- rhombohedral Pu3LiK2O12 (R-3m): r2SCAN electron effective mass in the ab plane 1.7 m₀
- FrTiTe2 (C2/c): r2SCAN+rVV10 conduction-band effective mass along c 0.58 m₀, effective mass of electrons normal to the (100) plane 36 m₀
- C15H13F2NO4 (P-1): r2SCAN+rVV10 calculated direct band gap 2.71 eV
- orthorhombic Al5P3S3 (Pmm2), at 600 K: r2SCAN median heat-carrier MFP 60 nm, median group velocity of heat-carrying phonons 3.4 km/s, median phonon lifetime (heat-carrying modes) 16 ps
- orthorhombic Li4GeO4 (Cmcm), Eu(Li) center, site 8g at 0.15 0.27 0.25: r2SCAN with HSE06 band edges charge-state transition level (+1/+2) referenced to the VBM 2.34 eV, charge-state transition level (+1/+2) under the CBM 3.85 eV, charge-state transition level (−1/+1) referenced to the VBM 4.84 eV, charge-state transition level (−1/+1) under the CBM 1.35 eV
- CaAgRhH6 (F-43m), +1.5% uniaxial strain along [001]: HSE06+BSE refractive index n at 589 nm with electron-hole interaction 2.474
- rhombohedral SnP2Se3S3 (R3): r2SCAN+rVV10 abs(C_Q) for S 28.9 MHz, highest pure quadrupole resonance frequency of sulfur 16.7 MHz
- monoclinic SnLi2Cs2Br6 (C2/m): r2SCAN + SOC hole-band spin splitting 0.00 meV, valence-band linear Rashba/Dresselhaus spin-splitting coefficient 0.00 eV Å, conduction band spin-splitting energy 0.00 meV, SOC-induced spin-splitting parameter α (conduction band) 0.00 eV Å
- orthorhombic VAgK2S4 (Fddd): r2SCAN+rVV10 formation enthalpy -1.11 eV/atom
- hexagonal CuPdLa2Si2 (P-6m2): r2SCAN bare Drude plasma energy 3.05 eV, unscreened plasma energy (minimum over polarisation directions) 0.76 eV, first (lowest) plasmon energy 13.36 eV, negative of the ratio of the real to the imaginary part of the permittivity at 633 nm 0.45, absorptance averaged over the solar spectrum in the opaque limit 46 %, luminous transmittance of a 10 nm thick film 50 %
- orthorhombic Cu5Ag(010) surface (Amm2), 7.9 Å film: r2SCAN ⟨d_NN⟩ 2.455 angstrom, separation of the film's two opposite outermost atomic planes 6.787 angstrom, min. internuclear distance 2.379 angstrom
- monoclinic Ta2Se3 (P21/m), -2% biaxial strain in the (010) plane: PET-OMat-S (machine-learned potential) (remark: without LO-TO splitting) highest optical phonon frequency at Γ 281 cm^-1
- tetragonal tin(110)/cubic ScNiBi(110): r2SCAN+rVV10 minimum atom–atom distance between film and substrate 2.53 angstrom, interfacial dipole shift 0.49 eV
- tetragonal RuLaSi3 (I4mm): r2SCAN resistivity at 300 K with current parallel to a 32 μΩ-cm, resistivity ρ_c at T = 300 K 21 μΩ-cm
- orthorhombic disilicon dinitride oxide (110)/columbite-type magnesium niobate (010): r2SCAN+rVV10 W_sep 2.66 J/m², minimum atom–atom distance between film and substrate 1.65 angstrom, interfacial dipole shift 1.02 eV
- cubic Sc4ON3 (Pm-3m): r2SCAN real part of the dielectric function at 633 nm 1.2, dielectric loss factor ε″ at 633 nm wavelength 0.67
- orthorhombic V2Mn2CsO7Cl(001) surface (Pma2), Cs-terminated, with 2 O beneath, from the bulk band edges: HSE06 VBM depth below vacuum 4.03 eV
- orthorhombic BeSiAs2 (Pmc21): a fit to the RPA's screening (on r2SCAN's bands) screening parameter 1.24 Å⁻¹
- corundum-type In2O3 (R-3c): HSE06 calculated energy gap 2.74 eV [measured: band gap 3.0 eV (corundum type, approximate)]
- monoclinic PtSrAs2O8 (C2/m), on the lattice of BaPtAs2O8: HSE06 calculated E_g^dir 3.401 eV
- Ca3ScZr2As6 (C2/m): r2SCAN V_zz(Sc) -0.63 ×10²¹ V/m², EFG asymmetry (Sc) 0.04, abs(C_Q) for Sc 3.37 MHz, highest pure quadrupole resonance frequency of scandium 0.722 MHz, V_zz(Zr) -1.33 ×10²¹ V/m², EFG asymmetry (Zr) 0.01
- tetragonal AlTa14 (P42/mnm): r2SCAN average Bader volume of Ta 18.5 Å^3, average Bader volume of Al 13.5 Å^3
- tetragonal SnZnCu2S4 (I-4), Sn(Zn) center, in the growth that favours it most: r2SCAN with HSE06 band edges (remark: further charges may be stable) formation energy (charge +2, Fermi level at VBM) -0.03 eV, formation energy (charge +1, Fermi level at VBM) 0.60 eV, formation energy (charge 0, Fermi level at VBM) 1.49 eV
- rhombohedral ScI3 (R-3), V(I) center: HSE06 charge-state transition level (0/+1) referenced to the VBM 2.49 eV, charge-state transition level (0/+1) under the CBM 0.56 eV, charge-state transition level (−1/0) referenced to the VBM 2.67 eV, charge-state transition level (−1/0) under the CBM 0.38 eV